crystal, symmetry, method, total spin moment [μB/formula unit]
ZrSc2GeN, Cmcm, DFT (r2SCAN), 0.00
Al4Zn4Fe4Zr, I4/mmm, DFT (r2SCAN), 8.74